Computed values

Compound; Symmetry; Case; Theory; Remark; Result
V6O13; Fmmm; neutral oxygen-site vacancy, O-rich; r²SCAN; -; formation energy 3.2 eV
SnGe6Se3Te4; R3m; +1.5% biaxial strain in the (0001) plane, other dimensions held; r2SCAN+rVV10; -; "energy relative to the unstrained cell 4.122 meV/atom; mean in-plane stress, positive in tension 1.749 GPa"
Y3Au2; P4/mbm; -; PBEsol+SOC; -; "resistivity rise at 300 K 0.34 % per K; resistivity at 77 K 49 μΩ cm; resistivity of 8nm wire along best of three axes at 300 K 150 μΩ cm; current weighted mean free path at 300 K 1.5 nm; Drude lifetime at 300 K 8.3 fs; electronic thermal conductivity by Wiedemann Franz at 300 K 3.2 W/(m K)"
bixbyite In2O3; -; tin dopant on an indium site neighboring a molybdenum dopant on an indium site; HSE06; at or just beyond a band edge in HSE06; "transition level above valence band (+2/+1) 2.68 eV; transition level below conduction band (+2/+1) -0.08 eV"
Mn2RuZnN; P4/mmm; -; r²SCAN; -; "absorption of a small sphere in water (400 to 700 nm) 14 μm²/μm³; absorption of a small sphere in water (700 to 1350 nm) 4.8 μm²/μm³"
Ca2PAt; R-3m; -; r²SCAN; -; calculated band gap 2.1 eV
wurtzstannite Cu2HgGeS4; -; -; r²SCAN; -; "electron Frohlich coupling 0.259; electron polaron binding 5.7 meV; electron polaron mass 0.098 m_e; hole Frohlich coupling 0.654; hole polaron binding 15 meV; mean longitudinal polar phonon 22 meV"
C4Cl4S3; P-1; +1.5% biaxial strain in the (001) plane; rVV10; -; "energy relative to the unstrained cell 0.757 meV/atom; mean in-plane stress, positive in tension 0.378 GPa"
Ca6Sb3O2; I4/mmm; -; r2SCAN+rVV10; -; "permittivity at 633 nm (ε1) 5.3; permittivity at 633 nm (ε2) 0.21"
Zn2V2O7; P-1; -; r2SCAN shifted to the HSE06 gap; -; "onset of direct absorption at 1 per μm 3.80 eV; calculated onset above band gap 0.13 eV; onset of direct absorption at 10 per μm 3.91 eV; direct absorption at 589 nm 0.00 per μm; efficiency of an ideal solar cell 0.5 μm thick by direct absorption 0.2 %"
Ra3In2O5F2; I4/mmm; -; r²SCAN; -; "energy above hull 0.0 meV/atom; cohesive energy 4.80 eV/atom; density 8.12 g/cm³; formation energy with spin-orbit coupling -2.706 eV/atom"
LiAc4PtO8; Cmmm; -; r²SCAN; -; sizes of spin moments (with spin-orbit coupling, Pt) 0.32 μB